Si3Ge2Sn in No. 119 by GFN1-xTB (tight binding) -> isotropic shear modulus μ (Hill approximation) 33.51 GPa, Young's modulus (Voigt–Reuss–Hill average) 87.89 GPa, second-order elastic constant C11 131.1 GPa, second-order elastic constant C12 41.31 GPa, second-order elastic constant C13 60.34 GPa, second-order elastic constant C33 112.4 GPa
LiTiRhSn in F-43m, on the lattice of LiZrRhSn by PBEsol -> isotropic shear modulus μ (Hill approximation) 49.57 GPa, Young's modulus (Voigt–Reuss–Hill average) 126.4 GPa, second-order elastic constant C11 137.0 GPa, second-order elastic constant C12 71.70 GPa, second-order elastic constant C44 65.61 GPa
Cd2SrWO6 in No. 12 by Hartree-Fock -> isotropic shear modulus μ (Hill approximation) 48.76 GPa, Young's modulus (Voigt–Reuss–Hill average) 128.4 GPa, ν_VRH 0.317, polycrystalline longitudinal sound velocity 5.121 km s⁻¹, transverse acoustic velocity vT in polycrystalline form 2.650 km s⁻¹
Ni2AuAgIn4 in No. 10 by PET-OMat-S (machine-learned potential) -> isotropic shear modulus μ (Hill approximation) 21.52 GPa, Young's modulus (Voigt–Reuss–Hill average) 58.53 GPa, ν_VRH 0.360, polycrystalline longitudinal sound velocity 3.325 km s⁻¹, transverse acoustic velocity vT in polycrystalline form 1.556 km s⁻¹, elastic Debye temperature θD 190.3 K